Calculated properties

Task: estimate the r2SCAN result for Hf3Mg2N6Sr (P-3m1).
Answer: volume of the unit cell (Z = 1) 146.3 Å³

Task: estimate the LDA result for Li3Ni2SbO6 (C2/m).
Answer: volume of the unit cell 213.8 Å³ and number of atoms in the cell 24